According to r2SCAN+rVV10, Ag2Cl4F2Os (C2/m) has a net magnetization of 0.0 μ_B/atom.
According to r2SCAN meta-GGA, IrO3Sr (R-3c) has a net magnetization of 0.2 μ_B/atom.
At the r2SCAN+rVV10 level, O5Sc2Sr2 (P21/c) shows a net magnetization of 0.0 μ_B/atom.
At the r2SCAN meta-GGA level, Cu4GdTl (F-43m) shows a net magnetization of 0.0 μ_B/atom.
At the r2SCAN+U+rVV10 level, Br2IMn (Cm) shows a net magnetization of 1.0 μ_B/atom.
At the DFT (PBEsol) level, Mn4Rh4Ir3RuSi4 (P-43m) shows a net magnetization of 1.2 μ_B/atom.
At the r2SCAN+rVV10 level, Se3Ti (P21/m) shows a net magnetization of 0.0 μ_B/atom.
At the DFT (PBEsol) level, Mo7Zr (P4/mmm) shows a net magnetization of 0.0 μ_B/atom.
At the OFR2 level, Co4CuIn3 (P4/mmm) shows a net magnetization of 0.5 μ_B/atom.
According to r2SCAN+rVV10, BaBiSr (P4/nmm) has a net magnetization of 0.0 μ_B/atom.
According to r2SCAN meta-GGA, Ce4ClS3 (Cmmm) has a net magnetization of 0.6 μ_B/atom.
At the r2SCAN+U level, CaFeLa2O6 (P-1) shows a net magnetization of 0.0 μ_B/atom.